Calculated properties

Task: estimate the r²SCAN result for Ga1 In8 Pt3 (#221).
Answer: K_0 89 GPa

Q: What does GGA-PBEsol give for H4 K2 Pt1 (#139)?
A: The volume per atom is 18 Å3/atom.

Q: What does r2SCAN+rVV10 give for glassy Sn0.53In0.35Zn0.12O1.7 (remark: a learned potential made the glass)?
A: The harmonic heat capacity at 500 K is 0.439 kJ/(kg K) and the harmonic heat capacity at 600 K is 0.453 kJ/(kg K).

Task: estimate the r²SCAN result for a sheet of HfSn2S6.
Answer: E_vac − E_VBM 7.0 eV

Q: What does r²SCAN give for Cm3Re2O10 (#12)?
A: The density-of-states mass of conduction electrons is 6.7 m0, the conduction-band effective DOS at 300 K is 4.3e+20 per cm³, the ΔE to next CB (same spin) is 0.30 eV, the hole effective mass is 2.4 m0, the effective hole mass for density of states calculations is 4.3 m0 and the effective valence band density of states (300 K) is 2.3e+20 per cm³.

Q: What does r²SCAN give for the In8 Ir1 Y2 (113) surface (#123) (outermost layer 2 In, subsurface YIn)?
A: The directionally averaged tensile surface stress is 1.9 N/m.

Task: estimate the r2SCAN with HSE06 band edges result for N at the O position (N_O) in Na1 O3 P1 (#2) (2i site, fractional coordinates 0.13, 0.91, 0.24, growth regime where this defect forms most readily) (remark: further charges may be stable).
Answer: defect formation energy at the valence band maximum (q = 0) 2.06 eV and defect formation energy at the valence band maximum (q = -1) 4.65 eV

Q: What does r²SCAN give for Al2 C1 V3 (#213)?
A: The volume per atom is 12 Å3/atom.

Task: estimate the r2SCAN+rVV10 result for I1 Nb2 Te6 (#14).
Answer: calculated monolayer energy gap 0.90 eV, calculated lowest single-layer direct bandgap 0.95 eV and calculated monolayer bandgap with SOC 0.83 eV

Q: What does a fit to the RPA's screening (on r2SCAN's bands) give for Ga2 Ge1 N4 Zn1 (#31)?
A: The range-separation parameter of the model dielectric function is 1.41 Å⁻¹.

Task: estimate the r2SCAN+rVV10 result for Br6 Ga1 Hf1 Rb1 (#163).
Answer: E_form -1.4 eV per atom

Task: estimate the r2SCAN+rVV10 result for As4 Hg2 Si1 Sn1 (#82).
Answer: volume per atom 26 Å3/atom

Task: estimate the r2SCAN+U+rVV10 result for F7 Mn2 (#2).
Answer: Pugh's ductility index (B/G) 2.38, speed of longitudinal sound waves 3.22 km s⁻¹, transverse sound velocity 1.67 km s⁻¹, mean sound velocity v_m 1.87 km s⁻¹, θ_D 236 K and glass limit of κ_lat 0.66 W/m·K

Task: estimate the Boltzmann equation in r2SCAN result for CdZn4S5 (P3m1).
Answer: proportion of κ_L due to wave-like phonon tunnelling at 300 K (Boltzmann equation, r2SCAN) 1.64 %, κ_L,max/κ_L,min (r2SCAN, 300 K) 1.79, r2SCAN phonon thermal conductivity κ_ph in the direction of poorest heat conduction at 300 K 7.30 W/m·K, mean fractional phonon linewidth ⟨Γ/ω⟩ at T = 300 K from r²SCAN 1.8 % and directionally averaged lattice thermal conductivity κ_L at 300 K from the r2SCAN phonon BTE 11.16 W/m·K

Task: estimate the r2SCAN+U result for MgV4O5 (C2/m).
Answer: calculated E_gap 2.1 eV

Task: estimate the r2SCAN+U+rVV10 result for Br5 K2 V1 (#5).
Answer: average Bader charge of K 0.87 e, average Bader charge of V 1.59 e and average Bader charge of Br -0.67 e

Task: estimate the HSE result for the O12 P1 Rb1 S2 Sb2 (011) surface (#2) (outermost layer Rb, subsurface O, from the bulk band edges).
Answer: E_vac − E_VBM 6.6 eV

Task: estimate the r2SCAN+rVV10 result for Ba2 Br1 Cu1 O2 (#166).
Answer: E_form -2.3 eV per atom

Q: What does r²SCAN give for Cd1 Cu2 Sc3 (#123)?
A: The principal component of the electric field gradient at the copper site is 0.76 ×10²¹ V/m², the quadrupole asymmetry parameter for copper is 0.00, the absolute value of the nuclear quadrupole coupling constant of copper is 4.04 MHz, the highest NQR transition frequency for Cu is 2.02 MHz, the principal component of the electric field gradient at the cadmium site is -3.78 ×10²¹ V/m² and the quadrupole asymmetry parameter for cadmium is 0.00.

Task: estimate the r2SCAN+rVV10 shifted to the HSE06 gap result for Ba1 Cu1 Se4 Ta1 (#11).
Answer: calculated absorption onset relative to the band gap 0.52 eV, photon energy at which the direct absorption coefficient reaches 10 μm⁻¹ 2.76 eV, absorption coefficient at 589 nm from direct transitions 0.15 per μm and η_max of an ideal 0.5 μm thick solar cell (direct transitions only) 14.1 %

Q: What does r²SCAN give for the (01-11) surface of In2UO6 (P321) (remark: may be polar)?
A: The surface energy per unit area is 1.0 J m-2.

Task: estimate the HSE result for a complex of Si at the Al position and Si at the Al position (Si_Al–Si_Al) in Al1 As1 (remark: shallow levels aren't counted).
Answer: highest stable charge state q_max 2 e and lowest stable charge state q_min 0 e

Task: estimate the HSE result for As1 Cu1 Pd1 (#107).
Answer: calculated E_gap 0.0 eV

Q: What does r²SCAN give for La1 Sc4 Se6 (#63)?
A: The occupied Se 4p band center relative to the Fermi level is -4.52 eV.

Q: What does HSE give for W at the Ca position (W_Ca) in Ca1 F2 (#225) (1 of 8 replaced)?
A: The ΔE_sub is 10.5 eV.

Q: What does r²SCAN give for Ca6Pd3Cu (P21/m)?
A: The ρ × λ (worst axis) is 40.7 ×10⁻¹⁶ Ω m².

Task: estimate the r²SCAN result for B4 Dy1 V1 (#55).
Answer: average Bader volume per Dy atom 13.5 Å^3, average Bader volume per V atom 9.1 Å^3 and average Bader volume per B atom 9.3 Å^3

Task: estimate the HSE result for Br2 F1 Y1 (#194).
Answer: calculated E_gap 5.0 eV

Q: What does r2SCAN+SOC give for Rh2In2Sn (P-3m1)?
A: The calculated E_gap is 0.0 eV.

Task: estimate the r²SCAN result for Ni2 Ta1 Zr3 (#42).
Answer: ρ × λ (worst axis) 18.2 ×10⁻¹⁶ Ω m²

Task: estimate the HISS+SOC result for Cu1 In4 Sb1 (#12) (fixed AgIn4Sb cell).
Answer: calculated E_gap 0.0 eV

Q: What does vdW-DF-cx give for Al1 Ga4 N3 O3 (#25)?
A: The volume per atom is 12 Å3/atom.